DFT results

| Compound | Symmetry | Case | Theory | Result |
|---|---|---|---|---|
| ZnSiAs₂ | R3m, rhombohedral | under 6 GPa pressure | HSE06 | frequency of the lowest Γ-point optical mode (negative values denote imaginary frequencies) 57.84 cm⁻¹ |
| NaGdPo₂ | R-3m, rhombohedral | - | r2SCAN+rVV10 | volume per atom 34 Å³ per atom |
| In₂SiTe | I-42d, tetragonal | temperature: 600 K | r2SCAN+rVV10 | 50% quantile of the κL-weighted phonon frequency distribution 31 cm⁻¹; 90% quantile of the κL-weighted phonon frequency distribution 76 cm⁻¹ |
| Cs₂RbGaO₃ | C2/m, monoclinic | - | r2SCAN | Cs 5p orbital occupancy per atom 5.9; cesium 5p band centre (filled states only, valence band top at zero) -7.81 eV; Rb 4p orbital occupancy per atom 6.0; rubidium 4p band centre (filled states only, valence band top at zero) -10.41 eV; Ga 4s orbital occupancy per atom 0.6; gallium 4s band centre (filled states only, valence band top at zero) -5.23 eV |
| SrPt₆Ga₄ | P-6m2, hexagonal | - | r2SCAN | plasma energy 3.75 eV; root-mean-square Fermi velocity 5.09 ×10⁵ m/s; ρ·λ 19.8 ×10⁻¹⁶ Ω m²; lowest Drude plasma frequency 3.23 eV; plasma frequency along the direction where it is highest 3.98 eV; product of bulk resistivity and mean free path (ρ0λ) along the optimal axis 17.8 ×10⁻¹⁶ Ω m² |
| Li₆AmO₆ | R-3m, rhombohedral | - | r2SCAN shifted to the HSE06 gap | static refractive index n(0) 1.88; optical dielectric constant 3.55; index of refraction at 589 nm 1.95; birefringence Δn at long wavelengths 0.117; Δn(589 nm) 0.145; photon energy hν at the 1 per micron onset of direct absorption 3.15 eV |
| Pt₂AuZn₅ | I4/mmm, tetragonal | - | r2SCAN | wavelength at the reflectance minimum 420 nm; R at the reflectance dip 41 % |
| AgMn(SeO₄)₂ | C2/m, monoclinic | - | r2SCAN | average spin moment per Mn atom including induced moments 4 μ_B |
| Rb₅Au₂I | I4/mcm, tetragonal | - | r2SCAN | density of states at the Fermi level 0.62 per eV per atom |
| Hf2Pt2GaSb | I-42d | - | HSE06 with spin–orbit coupling | Seebeck coefficient S of the undoped material at 900 K -32 uV/K |
| Ti2Ir3Ga2 | R-3m | - | r2SCAN | EFG Vzz (Ti) 6.22 ×10²¹ V/m²; titanium electric field gradient (EFG) asymmetry parameter 0.00; Ti quadrupolar coupling constant CQ (absolute value) 37.1 MHz; highest ν_NQR(Ti) 7.96 MHz; EFG Vzz (Ga) -7.06 ×10²¹ V/m²; gallium electric field gradient (EFG) asymmetry parameter 0.00 |
| Ca₂Rh₃Ir₃B₄ | P2/m, monoclinic | - | r2SCAN | volume per atom 13 Å³ per atom |
| KSbS₂ (001) | C2/c, monoclinic | S-terminated, with KSb beneath | r2SCAN+rVV10 | surface formation energy 0.3 J m⁻² |
| Ti₂RhAu | P4/mmm, tetragonal | - | r2SCAN | imaginary part of the interband dielectric function at 0.5 eV 57; imaginary part of the interband dielectric function at 0.75 eV 40; imaginary part of the interband dielectric function at 1 eV 44; imaginary part of the interband dielectric function at 1.25 eV 38; imaginary part of the interband dielectric function at 1.5 eV 30; imaginary part of the interband dielectric function at 2 eV 18 |
| MgTiZn₂ | Fm-3m, cubic | - | r2SCAN | lattice parameter a 6.332 Å; D_calc 5.309 g cm⁻³; average nearest-neighbor distance ⟨dNN⟩ 2.742 Å |
| Rb₂NpI₆ | R-3, rhombohedral | - | r2SCAN+rVV10 | magnetization M 0.0 μ_B/atom |